When the (201) surface of Sc4GeTe3 in Cmmm is calculated with r²SCAN (remark: on (201), N next to Sc, H to Ge and Sc), the barrier to splitting adsorbed NH3 in r2SCAN is 1.23 eV, the barrier to splitting gaseous NH3 in r2SCAN is 0.17 eV, the energy of NH3's fragments side by side in r2SCAN is -0.39 eV and the transition-state energy for splitting NH3 in r2SCAN is 0.17 eV.
When the (115) surface plane of lanthanum nickel silicide La3Ni3Si7 in Amm2, #38 is calculated with r²SCAN (remark: on the first side of (115), N next to La, H to La and Si), the barrier to splitting adsorbed NH3 in r2SCAN is 0.97 eV, the barrier to splitting gaseous NH3 in r2SCAN is 0.11 eV and the transition-state energy for splitting NH3 in r2SCAN is 0.114 eV.